Computed values

When GdCr4Cu3O12 [Immm] is calculated with PBE+U, the cell volume (Z = 2) is 406.0 Å³ and the volume per atom is 10.15 Å³.
When Zn2TiMoN4 [Pm] is calculated with r²SCAN, the volume of the conventional unit cell is 177.9 Å³ and the number of atoms in the cell is 16.
When Sr6N3Br2F [P-3m1, No. 164] is calculated with r²SCAN, the cell volume V (12 atoms) is 270.6 Å³.
We ran vdW-DF3-opt2 on In3SeS [P2/m, No. 10] and found that its unit cell volume is 259.3 Å³ and its number of formula units Z is 2.
When Ta2O5 [Cm] is calculated with PBE, the unit-cell volume (42 atoms) is 552.9 Å³.
When Rh2Ga2Sn [P-3m1] is calculated with PBEsol, the volume of the conventional unit cell is 83.98 Å³ and the number of formula units Z is 1.
When CoPd3Ni2 [Fd-3m, No. 227] is calculated with PBE, the unit cell volume is 1274 Å³ and the number of formula units Z is 16.
When RbCuBeTe2 [Cmme, No. 67] is calculated with r2SCAN+rVV10, the conventional cell volume (20 atoms) is 518.4 Å³.
When In3Al2N4As [Cm, No. 8] is calculated with r²SCAN, the unit cell volume is 313.5 Å³ and the number of formula units Z is 2.
When Ge2SbTe4 [C2/m] is calculated with r2SCAN+rVV10, the conventional cell volume is 421.8 Å³ and the number of formula units Z is 2.
When Si2GeGa [Cm, No. 8] is calculated with HSE06, the unit cell volume (Z = 2) is 153.2 Å³ and the volume per atom is 19.15 Å³.
When Ru2TaSn [Fm-3m, No. 225] is calculated with MACE-MPA-0 (machine-learned potential), the cell volume V is 251.9 Å³, the number of atoms in the cell is 16 and the volume per atom is 15.74 Å³.